Simulation summary

| crystal | space group | theory | high-frequency dielectric constant ε_∞ | ε_0 − ε_∞ | real part of the refractive index | n_max − n_min | reflectivity below the band gap | clamped-ion polarisability [Å³ per formula unit] |
|---|---|---|---|---|---|---|---|---|
| Ga2P3O9F3 | P63/m | DFT (r2SCAN) | 2.42 | 3.08 | 1.56 | 0.036 | 0.047 | 16.4 |